Y2BiO2 (I4/mmm)
functional: DFT (r2SCAN)
formation enthalpy: -2.99 eV atom⁻¹

monoclinic GaTe (C2/m)
functional: r2SCAN+D3(BJ)
formation enthalpy: -0.42 eV atom⁻¹
experiment: formation enthalpy -78 kJ/mol (298 K, calorimetry)